Calculated properties

Q: What does r²SCAN+rVV10 give for a-Hf<sub>0.68</sub>Ta<sub>0.32</sub>O<sub>2.16</sub> (remark: a learned potential made the glass)?
A: The mass density ρ<sub>m</sub> is 9.089 g/cm³, the Young's modulus E is 135.951 GPa, the average number of nearest neighbors per cation is 6.372, the average bond distance is 2.078 Å and the energy of formation ΔE<sub>f</sub> is -3.488 eV per atom.